First-principles data

Q: What does r2SCAN give for GeHf$_2$Ti (Cmcm, No. 63)?
A: The volume of the conventional unit cell (Z = 4) is 295.4 Å³ and the volume per atom is 18.46 Å³.